Calculated properties

* PdCuKSe₅ [P2₁/m]: HSE calculated energy gap 1.79 eV
* Cu₃Mn [Pm3̄m], single yttrium impurity atom: r²SCAN (remark: it replaces Mn) solution enthalpy at the solid solubility limit 1.89 eV, volume change of the host lattice 14.7 Å³ per solute atom
* V4Mn3Co [Pmmm]: r²SCAN Co local moment 1.12 Bohr magnetons
* In₂AuSrGe [I4mm]: BEEF-vdW (remark: without LO-TO splitting) ω_max(Γ) 182 cm⁻¹
* spinel ZnLi₂Cl₄: r²SCAN incompressibility 36 GPa
* LaIr₂/3C-SiC(110) Schottky contact: r²SCAN with HSE06 band edges (remark: this method failed its lab check) electron injection barrier 0.71 eV, hole injection barrier 1.51 eV
* ordered Sr₀.₅Ca₀.₅I₂ [P2/m]: LDA volume per atom 38.8 Å3/atom
* NiCoLaGe₂ [I4̄m2]: r²SCAN ε″ (interband, 3 eV) 11, ε″ (interband, 5 eV) 11
* InAg₃Sr [Imma]: r²SCAN ε″ (interband, 0.5 eV) 108, ε″ (interband, 0.75 eV) 63, ε″ (interband, 1 eV) 28, ε″ (interband, 1.25 eV) 21, ε″ (interband, 1.5 eV) 15, ε″ (interband, 2 eV) 8.4
* HfNiTe₄ [P2₁/m]: r²SCAN+rVV10 heat of formation -0.50 eV per atom
* AuTeBr [P21/c]: r²SCAN+rVV10 shortest Au–Br distance 2.53 Å, shortest Au–Te distance 2.63 Å
* BiAu₆Pd₅ [Immm]: r²SCAN plasma frequency ω_p 3.81 eV, root-mean-square Fermi velocity 5.50 ×10⁵ m/s, ρ_0 × λ 19.9 ×10⁻¹⁶ Ω m², smallest intraband plasma frequency 3.74 eV, plasma frequency along the direction where it is highest 3.91 eV, ρλ product along the best axis 19.0 ×10⁻¹⁶ Ω m²
* Sr₄P [Pm3̄m]: r²SCAN+rVV10 bare conduction-electron plasma energy E_p 1.60 eV, energy of the lowest plasmon mode 4.34 eV, width of the transparent region above the plasmon frequency 0.00 eV, solar-weighted absorptance of an optically thick sample 58 %, VLT (10 nm film) 49 %, average imaginary part of the interband relative permittivity (800–2500 nm) 16
* TaSbO₄ [Pnna]: r²SCAN shortest Ta–O distance 1.89 Å, shortest Sb–O distance 2.02 Å
* kesterite ZnCu₂GeS₄ [I4̄], zinc vacancy (VZn), in the growth environment that most promotes this defect: r²SCAN with HSE06 band edges (remark: further charges may be stable) formation energy (E_F = E_g/2) 0.64 eV
* CaIn2O4 [Fd-3m], In on Ca's site, in the growth that favours it most: r²SCAN with HSE06 band edges (remark: further charges may be stable) formation energy in the +1 charge state with the Fermi level at the valence band maximum -3.03 eV